Compound, Symmetry, Theory, Remark, Result
TiLiPO, Pmma, DFT-r2SCAN, -, unit-cell volume (Z = 2) 116.9 Å³; volume per atom 14.61 Å³
arsenopyrite-type rhodium diphosphide, P21/c, DFT-PBEsol, -, unit-cell volume (12 atoms) 177.6 Å³
ordered FeSn0.5Ge0.5, Immm, DFT-HSE06, doubtful: it relaxed to a cell whose proportions differ from the given one's by over 8%, unit-cell volume (8 atoms) 105.1 Å³
MnN2H4, Ibam, r2SCAN+rVV10, -, unit-cell volume (28 atoms) 252.3 Å³
ScHO2, P21/m, r2SCAN+D3(BJ), -, unit-cell volume (Z = 2) 71.53 Å³; volume per atom 8.942 Å³
GeSi7C2, R3m, DFT-r2SCAN, -, unit-cell volume (hexagonal axes) 492.3 Å³; number of formula units Z 3
ZnBa, Pm-3m, PET-OMat-S (machine-learned potential), -, unit-cell volume 70.17 Å³; number of formula units Z 1
hcp Ni, P63/mmc, PW91, -, unit-cell volume (2 atoms) 21.80 Å³